First-principles data

We ran DFT (PBE) on KNa3Br4 (Pm-3m) and found that its energy of mixing ΔE$_{mix}$ (reference states: NaBr and KBr, both in space group Fm$\bar{3}$m) is 33.64 meV atom⁻¹.